{"formula": "Mg3AsP", "sg": "Cmme", "xc": "rSCAN", "unit cell volume (20 atoms) [Å³]": 448.3}
{"formula": "cristobalite-like GeSe2", "sg": "I-42d", "xc": "r²SCAN", "unit cell volume [Å³]": 338.0, "number of formula units Z": 4}
{"formula": "Pb2CGe", "sg": "P-4m2", "xc": "r²SCAN", "unit cell volume [Å³]": 101.1, "number of atoms in the cell": 4}
{"formula": "α-titanium", "xc": "r²SCAN", "unit cell volume [Å³]": 34.60, "number of atoms in the cell": 2}
{"formula": "CsTlBr3", "sg": "Fm-3m", "xc": "LDA", "unit cell volume (Z = 8) [Å³]": 1438}
{"formula": "GaB3N3P", "sg": "P3m1", "xc": "HSE06", "unit cell volume [Å³]": 69.10, "number of formula units Z": 1}
{"formula": "scandium oxysulfide", "sg": "P-3m1", "xc": "r²SCAN+rVV10", "unit cell volume [Å³]": 67.05, "number of formula units Z": 1}
{"formula": "TlTaCl6", "sg": "C2/c", "xc": "PBE", "unit cell volume (Z = 4) [Å³]": 1081}
{"formula": "NaBa3TaO6", "sg": "R-3c", "xc": "r²SCAN", "unit cell volume (hexagonal axes, 66 atoms) [Å³]": 1096, "volume per atom [Å³]": 16.60}
{"formula": "cubic GeTe", "sg": "Fm-3m", "xc": "PBE", "unit cell volume [Å³]": 217.1, "number of atoms in the cell": 8}
{"formula": "Sr3Al", "sg": "P4/mmm", "xc": "PET-OMat-S (machine-learned potential)", "unit cell volume [Å³]": 170.0, "number of formula units Z": 1}
{"formula": "C8H12N2O3", "sg": "P-1", "xc": "r²SCAN+rVV10", "unit cell volume [Å³]": 420.0, "number of atoms in the cell": 50}